Simulation summary

Task: estimate the DFT-r2SCAN result for Ca4HF8 in R-3m, #166.
Answer: harmonic ρc_v(298 K) from r2SCAN 2.78 MJ/(m³·K)